HgCd4S5 in R3m | r2SCAN+rVV10 | cell volume V (hexagonal axes) 754.2 Å³ | number of formula units Z 3 | volume per atom 25.14 Å³
La3SbN2 in P21/m, No. 11 | DFT (r2SCAN) | cell volume V (12 atoms) 314.6 Å³
K3AsF6 in P21/c, No. 14 | DFT (r2SCAN) | cell volume V (Z = 2) 349.2 Å³
cubic Laves phase TaCo2 | MACE-MPA-0 (a learned potential that was trained on PBE), at its own relaxed structure and not DFT's | cell volume V (Z = 8) 306.0 Å³